Simulation summary

| Crystal | Space group | Method | Remark | ΔHf [eV atom⁻¹] | experimental value |
|---|---|---|---|---|---|
| GaO | I4/mmm | r2SCAN | - | -1.67 | - |
| V5Ge3 | No. 140 | r2SCAN | - | -0.42 | formation enthalpy = -331.8 kJ/mol (tetragonal, 298 K) |
| YRhZn | No. 189 | PBEsol | - | -0.68 | - |
| BaGeAs2O6 | No. 148 | HSE06 | - | -1.58 | - |
| Ag2ThBr8 | No. 12 | r2SCAN+rVV10 | - | -0.98 | - |
| Co3In2 | No. 164 | PBEsol | - | 0.19 | - |
| zinc-blende BP | F-43m | PBE | - | -0.43 | formation enthalpy = -29 kcal/mol, or -0.629 eV/atom (cubic, 295 K, from violet phosphorus) |
| MnAuPd | I4mm | RPA@PBEsol | not the ground state; doubtful: it includes the strain energy of another functional's geometry | -0.30 | - |
| ordered Ta0.5Nb0.5 | No. 227 | rev-vdW-DF2 | - | 0.00 | - |
| Pt5Al6 | No. 71 | BEEF-vdW | - | -0.89 | - |
| NiGe3 | No. 12 | r2SCAN | - | -0.06 | - |
| RuMo5Al2 | No. 115 | LDA+SOC | doubtful: it includes the strain energy of another functional's geometry | -0.22 | - |
| K3BaNb4O12 | No. 229 | r2SCAN+rVV10 | - | -2.94 | - |
| V6CrGe | Pm-3 | PBEsol | - | -0.21 | - |
| Y6Mn2Ga | No. 71 | r2SCAN | - | -0.13 | - |
| C6H12CaN4O9S2 | No. 2 | r2SCAN+rVV10 | - | -0.78 | - |